When NpCs2S2Cl2 [I4/mmm, #139] is calculated with r²SCAN+rVV10 shifted to the HSE06 gap, the calculated E_onset − Eg is 0.00 eV, the direct absorption edge (α = 10 μm⁻¹) is 2.37 eV, the direct optical absorption coefficient α at λ = 589 nm is 5.7 per μm and the ideal solar conversion efficiency of a 0.5 micron thick PV cell without phonon-assisted absorption is 27.0 %.
We ran r²SCAN shifted to the HSE06 gap on scheelite-type CsRuO4 [I41/a] and found that its calculated E_onset − Eg is 0.08 eV, its direct absorption edge (α = 10 μm⁻¹) is 1.73 eV, its direct optical absorption coefficient α at λ = 589 nm is 3.3 per μm and its ideal solar conversion efficiency of a 0.5 micron thick PV cell without phonon-assisted absorption is 14.5 %.